Calculated properties

DFT-r2SCAN gives Li8HgAl2 (R-3m) an E_hull of 17 meV/atom, a cohesion energy of 2.02 eV atom⁻¹, a density of states at the Fermi level of 0.37 per eV per atom, a bare Sommerfeld coefficient of 9.6 mJ/(mol K²), a mass density of 2.76 g/cc and a formation enthalpy with spin-orbit coupling of -0.195 eV atom⁻¹.
DFT-r2SCAN gives YSc2Mg (I4/mmm) an E_hull of 58 meV/atom, a cohesion energy of 3.47 eV atom⁻¹, a density of states at the Fermi level of 0.79 per eV per atom, a bare Sommerfeld coefficient of 7.48 mJ/(mol K²) and a mass density of 3.19 g/cc.
r2SCAN+rVV10 predicts that trigonal NaAgSbBr6 (P312) has an E_hull of 53 meV/atom, a cohesion energy of 2.53 eV atom⁻¹, a density of states at the Fermi level of 0.59 per eV per atom, a bare Sommerfeld coefficient of 12.51 mJ/(mol K²), a mass density of 4.48 g/cc and a formation enthalpy with spin-orbit coupling of -0.748 eV atom⁻¹.
r2SCAN+rVV10 predicts that PaOBrCl (R3m) has an E_hull of 14 meV/atom, a cohesion energy of 5.84 eV atom⁻¹, a density of states at the Fermi level of 0.07 per eV per atom, a bare Sommerfeld coefficient of 0.60 mJ/(mol K²), a mass density of 6.66 g/cc and a formation enthalpy with spin-orbit coupling of -2.722 eV atom⁻¹.
DFT-r2SCAN gives orthorhombic Cu3Zn3Ga (Cmmm) an E_hull of 57 meV/atom, a cohesion energy of 2.77 eV atom⁻¹, a density of states at the Fermi level of 0.24 per eV per atom, a bare Sommerfeld coefficient of 4.06 mJ/(mol K²) and a mass density of 8.00 g/cc.
DFT-r2SCAN predicts that triclinic Mg2Pd8Pt3 (P-1) has an E_hull of 32 meV/atom, a cohesion energy of 4.43 eV atom⁻¹, a density of states at the Fermi level of 1.23 per eV per atom, a bare Sommerfeld coefficient of 37.7 mJ/(mol K²), a mass density of 12.55 g/cc and a formation enthalpy with spin-orbit coupling of -0.325 eV atom⁻¹.
DFT-r2SCAN gives tetragonal Zr2CrRh (P4/mmm) an E_hull of 86 meV/atom, a cohesion energy of 5.43 eV atom⁻¹, a density of states at the Fermi level of 0.41 per eV per atom, a bare Sommerfeld coefficient of 3.84 mJ/(mol K²) and a mass density of 7.99 g/cc.
DFT-r2SCAN gives tetragonal Y2HfSi2 (P4/mbm) an E_hull of 103 meV/atom, a cohesion energy of 5.51 eV atom⁻¹, a density of states at the Fermi level of 0.75 per eV per atom, a bare Sommerfeld coefficient of 8.80 mJ/(mol K²), a mass density of 6.25 g/cc and a formation enthalpy with spin-orbit coupling of -0.724 eV atom⁻¹.